Calculated properties

crystal	method	remark	ε_s
a-SiC0.385N0.538 (2.580 g/cm3)	r²SCAN	a learned potential made the glass	10.876
amorphous germanium-tellurium-selenium (28 at.% Ge, 22 at.% Te and 50 at.% Se)	r²SCAN	a learned potential made the glass	11.7
a-Al25.2Si9.2Hf7.6O31.3N26.7	r²SCAN	a learned potential made the glass	11.576
amorphous As34Ge15Se51	r²SCAN	a learned potential made the glass	10.7
amorphous Hf94Y6 oxide	r²SCAN	a learned potential made the glass	18.192
a-Y13.1Hf11.7Zr10.7O64.5	r²SCAN	a learned potential made the glass	21.287
amorphous Si83Ca17 oxynitride with 61% N	r²SCAN	a learned potential made the glass	8.621
amorphous Si67Al24Ba9 oxynitride with 48% N	r²SCAN	a learned potential made the glass	8.254